1. cubic Mo6AlGe [Pm-3]: HSE D(E) averaged from about 0.4 eV below to about 0.4 eV above EF 0.424 states/eV per atom, Voigt–Reuss–Hill shear modulus 140.7 GPa, Hill-averaged Young's modulus 356.8 GPa, maximum phonon frequency at Γ (simulation cell) 357.7 cm-1, enthalpy of mixing ΔH_mix from the Pm-3n end members Mo3Ge and Mo3Al -11.88 meV atom⁻¹, polycrystalline Poisson's ratio ν (Hill average) 0.268
2. orthorhombic Mn2Ir [Pnma]: r²SCAN maximum integrated spin magnetization within an atomic sphere 3.68 μ_B, E(best non-AM order) − E(best AM order) -72 meV per magnetic atom
3. trigonal BaSrCaMgSi2O8 [P3m1], conduction electrons: r2SCAN with spin–orbit coupling peak thermoelectric power factor per relaxation time at 300 K 4.9 ×10¹⁰ W/(m K² s), peak thermoelectric power factor per relaxation time at 600 K 16 ×10¹⁰ W/(m K² s), peak thermoelectric power factor per relaxation time at 900 K 30 ×10¹⁰ W/(m K² s)
4. cubic Ra2ZnSeO6 [Fm-3m]: HSE electron effective mass 0.18 m0
5. hexagonal FeCo9 [P-6m2]: HSE D(E) averaged from about 0.4 eV below to about 0.4 eV above EF 0.450 states/eV per atom, DOS spin polarization near EF -52.06 %, max. atomic spin moment ms 3.103 μ_B
6. AgCdGaTe3 [Cc], temperature: 300, bands: hse06, carriers: electrons, doping: 19: strained cells' levels (r2SCAN, without spin-orbit coupling) electron deformation potential 5.9 eV
7. rhombohedral Mg3ScTi15N20 [R3m]: r²SCAN Ep,mid/Ep,max of the three principal plasma energies 1, solar absorptance of a flat surface 52 %, daylight transmittance at a film thickness of 10 nm 57 %, −Re(ε)/Im(ε) at a wavelength of 633 nm 0.00, reflectance R at λ = 633 nm 17 %, polarization contrast in reflectance at 633 nm 3 points
8. c-diindium trioxide, nitrogen incorporated on the oxygen sublattice paired with an oxygen vacancy: HSE (remark: the host may rearrange around N_O–v_O(+6); N_O–v_O(+6) may not be converged) metastable ε(6+/5+) − Ev 0.61 eV, metastable Ec − ε(6+/5+) 1.99 eV
9. tetragonal Nb2Ni3RhAl6 [I4mm], P = 20 GPa: GGA-PBEsol frequency of the lowest Γ-point optical mode (negative values denote imaginary frequencies) 145.8 cm-1
10. CuAu-ordered copper aluminum selenide [P-4m2], conduction electrons: HSE06 with spin–orbit coupling thermoelectric power at 300 K and a carrier density of 1e+18 cm⁻³ -302 μV/K, thermoelectric power at 300 K and a carrier density of 1e+19 cm⁻³ -128 μV/K, thermoelectric power at 300 K and a carrier density of 1e+20 cm⁻³ -35 μV/K
11. orthorhombic Pb4Zr2Sb2O13 [Imm2]: r²SCAN VB1–VB2 splitting 0.05 eV
12. Rh2Si on ZnTe(001): r²SCAN interfacial energy per unit area (γ_int) 1.37 J/m2
13. triclinic KNaNp2Br8 [P-1]: r2SCAN+rVV10 magnetic moment at the Np site 3.74 μ_B
14. YGaF6 [Fm-3m]: SevenNet-l3i5 (machine-learned potential) speed of sound (longitudinal, polycrystalline) 6.574 km/s, speed of sound (shear waves, polycrystal) 3.402 km/s, Debye temperature ΘD from the average sound velocity 438.0 K
15. orthorhombic In4Bi2SeS [F222]: HISS calculated band gap Eg 0.00 eV
16. rhombohedral LuFClI [R3m]: rVV10 crystal density 6.162 g cm⁻³, mean distance to the closest neighbouring atom 2.650 Å, lattice constant a 3.972 Å, unit-cell edge length c 21.09 Å, average of the 3 shortest interatomic distances from the Lu site 2.293 Å